According to PBEsol, Pt₂Pd₆GeSi₇ in Pm has a volume of the unit cell of 236.6 Å³ and a number of formula units Z of 1.